chalcopyrite CdGeAs2 [I-42d] / PET-MAD scaled to r²SCAN+rVV10, in a cluster expansion on structures that the potential relaxed and DFT didn't / disordering temperature T$_{dis}$ 2323 K / complete disordering temperature (MLIP-based cluster expansion, scaled to DFT) 2358 K / antisite concentration at 1000 K from a DFT-scaled cluster expansion of a machine-learned potential 0.0 % / ordering energy ΔE$_{ord}$ (CE of a machine-learned interatomic potential, with scaling to DFT) 97 meV atom⁻¹